DFT results

r2SCAN + SOC gives PdCrF6 in R-3 a Pd orbital magnetic moment (spin quantization axis along [−0.32 1 −0.09]) of 0.064 μB, a Cr orbital magnetic moment (spin quantization axis along [−0.32 1 −0.09]) of -0.022 μB, a Pd orbital magnetic moment (spin quantization axis along [0.93 1 0.57]) of 0.071 μB and a Cr orbital magnetic moment (spin quantization axis along [0.93 1 0.57]) of -0.018 μB.
r2SCAN gives the (101) surface of BaLa2MnS5 in I4/mcm (ending in S over BaMn and, on the other side, ending in La over S) an average surface energy of the two slab faces of 0.81 J m⁻², an energy of occupied surface states above the valence band maximum of 0.14 eV and an average of the principal surface stresses (mean of both faces, tension positive) of 0.2 N/m.
HSE06 gives LaInGe in C2/m a calculated Eg of 0.00 eV.
r2SCAN+rVV10 gives GeCl2 in C2/c a principal EFG component Vzz at the Ge site of 10.6 ×10²¹ V/m², a germanium electric field gradient (EFG) asymmetry parameter of 0.99, a modulus of the germanium nuclear quadrupole coupling e²Qq/h of 50.1 MHz, a highest ν_NQR(Ge) of 7.65 MHz, a principal EFG component Vzz at the Cl site of 12.9 ×10²¹ V/m² and a chlorine electric field gradient (EFG) asymmetry parameter of 0.87.
r2SCAN gives BaRhZnIn in R3m a perceptual lightness L* of 82, an a* (CIELAB colour) of 2, a CIELAB b* of 5 and a CIE 1976 a,b chroma of 6.
r2SCAN with HSE06 band edges gives a H_i center in rosiaite-type CaSb2O6 (in the growth that favours it most) (remark: further charges may be stable) a formation energy (charge +1, Fermi level at VBM) of -2.65 eV and a formation energy (charge -1, Fermi level at VBM) of 7.07 eV.
r2SCAN gives CaMnOS in Cmc2_1 an average QTAIM charge of Ca of 1.55 e, an average QTAIM charge of Mn of 1.29 e, an average QTAIM charge of O of -1.42 e and an average QTAIM charge of S of -1.42 e.
r2SCAN+U shifted to the HSE06 gap gives ZnNiVO(PO4)2 in Pnma a direct absorption onset at α = 1 μm⁻¹ of 3.63 eV, a calculated E_onset − Eg of 0.14 eV, a direct absorption onset at α = 10 μm⁻¹ of 4.76 eV, a direct absorption coefficient at 589 nm of 0.00 per μm and an ideal solar cell efficiency for a 0.5 μm thick absorber with direct absorption only of 0.3 %.
r2SCAN predicts that Ca3Ni6Cu2Al in R-3m has a partial DOS of Ca 3d states at EF per eV and Ca atom of 0.24, a partial DOS of Ni 3d states at EF per eV and Ni atom of 0.63, a partial DOS of Cu 3d states at EF per eV and Cu atom of 0.13 and a partial DOS of Al 3p states at EF per eV and Al atom of 0.37.
evGW0@r2SCAN predicts that SrMg2AsSb in P3m1 has a calculated lowest direct band-gap energy E_dir of 2.062 eV.
r2SCAN gives Lu5Ir2 in C2/c a Drude plasma frequency of 1.87 eV, a Fermi velocity vF (rms) of 2.06 ×10⁵ m/s, a figure of merit ρ0λ of 32.0 ×10⁻¹⁶ Ω m², a smallest intraband plasma frequency of 1.52 eV, a max. plasma freq. of 2.10 eV and a figure of merit ρλ along the optimal transport axis of 27.5 ×10⁻¹⁶ Ω m².
r2SCAN+rVV10 predicts that a neutral Se_S center in MoVS2Se2 in P-6m2 (24-atom cell) has a DOS near EF (about ±0.4 eV) of 0.292 states/eV per atom, a near-EF spin polarization of -26.20 %, a net spin magnetization integrated over the cell of 3.843 μB and a maximum site-projected spin moment of 1.025 μB.